{"compound": "B3 beryllium selenide", "method": "PET-OMAD-S (machine-learned potential)", "cell volume per atom [Å3/atom]": 16.9}